Calculated properties

r2SCAN meta-GGA run on UCu2P2 (uranium copper phosphide) (P-3m1) finished: ε2^inter(0.5 eV) = 22, ε2^inter(0.75 eV) = 15, ε2^inter(1 eV) = 11, ε2^inter(1.25 eV) = 15, ε2^inter(1.5 eV) = 20, ε2^inter(2 eV) = 17
r2SCAN meta-GGA run on Hf-Zr-In compound Hf2Zr3In3 (Immm) finished: ε2^inter(3 eV) = 13, ε2^inter(5 eV) = 8.7
r2SCAN meta-GGA run on Ag3GeSe2S2 (C2) finished: ε2^inter(3 eV) = 2.0, ε2^inter(5 eV) = 6.5
r2SCAN meta-GGA run on NbFe4Si2 (niobium iron silicide) (P4_2/mnm) finished: ε2^inter(3 eV) = 15, ε2^inter(5 eV) = 8.2